First-principles data

CuRh2Sr2 (Immm) by DFT (r2SCAN) => magnetization M 0.00 Bohr magnetons per atom
GaNi4Fe3 (I4/mmm) by DFT (r2SCAN) => magnetization M 1.40 Bohr magnetons per atom
RhCoZr2 (P4/mmm) by DFT (LDA) => magnetization M 0.00 Bohr magnetons per atom
AlGaMg14 (P-6m2) by DFT (r2SCAN) => magnetization M 0.00 Bohr magnetons per atom
OsAcSrO6 (P-31c) by DFT (r2SCAN) => magnetization M 0.11 Bohr magnetons per atom
VNb2B6 (P6/mmm) by DFT (r2SCAN) => magnetization M 0.00 Bohr magnetons per atom
ZnAgLaAs2 (P3m1) by DFT (r2SCAN) => magnetization M 0.00 Bohr magnetons per atom
Co3Fe2Si (P-3m1) by DFT (r2SCAN) => magnetization M 1.79 Bohr magnetons per atom